Calculated properties

Hf in Cu at 400 K by r2SCAN -> free energy of grain boundary segregation -0.910 eV, most negative segregation energy -1.05 eV, change in crystal volume due to one solute atom 10.8 Å3